crystal & space group & method & result \\
\hline
kesterite Na2ZnSnS4 & - & r2SCAN meta-GGA & volume of the unit cell 393.1 Å³; number of formula units Z 2; volume per atom 24.57 Å³ \\
Gd3Au5O12 & P-1 & r2SCAN meta-GGA & unit cell volume (Z = 2) 536.4 Å³ \\
CdAl2GeO6 & P-3m1 & MACE-MPA-0+D3(BJ) (machine-learned potential) & conventional cell volume 109.3 Å³; number of formula units Z 1 \\
GaAl2P3 & Cc & DFT (PBEsol) & cell volume V (24 atoms) 488.4 Å³; volume per atom 20.35 Å³ \\
Mg2CdZnS4 & Pmn21 & r2SCAN meta-GGA & unit cell volume 360.0 Å³; number of atoms in the cell 16 \\
Pt6Cu2Al & P42/mnm & r2SCAN meta-GGA & unit cell volume 255.4 Å³; number of atoms in the cell 18 \\
TiIr2Sn & I4/mmm & DFT (PBEsol) & cell volume (Z = 2) 124.1 Å³; volume per atom 15.51 Å³ \\
K6Si2H5S4Cl & I4 & HSE06 hybrid DFT & unit cell volume 859.3 Å³; number of formula units Z 2; volume per atom 23.87 Å³ \\
Al5P2As3 & C2 & r2SCAN meta-GGA & unit cell volume 438.2 Å³; number of formula units Z 2 \\
Zr2CuGe4 & Cmcm & r2SCAN meta-GGA & cell volume (28 atoms) 482.2 Å³ \\
ScVPt6 & P4/mmm & r2SCAN meta-GGA & unit cell volume 122.2 Å³; number of atoms in the cell 8 \\
NaMg5Ni2O8 & Immm & r2SCAN+U & cell volume 299.2 Å³; number of formula units Z 2 \\
Al5GaTe6 & Cm & rVV10 & volume of the conventional unit cell (Z = 2) 766.1 Å³; volume per atom 31.92 Å³ \\
CsAc2CuSe4 & I-42d & r2SCAN+rVV10 & unit cell volume (32 atoms) 943.4 Å³; volume per atom 29.48 Å³ \\
Zn3Bi4Sb2 & P-1 & r2SCAN+rVV10 & unit cell volume (Z = 2) 495.5 Å³ \\
Cr2TiTaN4 & Cm & r2SCAN meta-GGA & cell volume V 305.8 Å³; number of formula units Z 4; volume per atom 9.556 Å³ \\